| Formula | Symmetry | Functional | Result |
|---|---|---|---|
| cesium tetrachloroplatinate(II) (Cs2PtCl4) | P4/mmm | r2SCAN+rVV10 | √⟨u_c²⟩ of Cs at 298 K 0.151 Å; rms displacement of Cs perpendicular to c at 298 K 0.188 Å; √⟨u_c²⟩ of Pt at 298 K 0.143 Å; rms displacement of Pt perpendicular to c at 298 K 0.145 Å; √⟨u_c²⟩ of Cl at 298 K 0.191 Å; rms displacement of Cl perpendicular to c at 298 K 0.157 Å |
| AuBiOSe | P4/nmm, #129 | r2SCAN+D3(BJ) | V/N 18.7 Å^3/atom |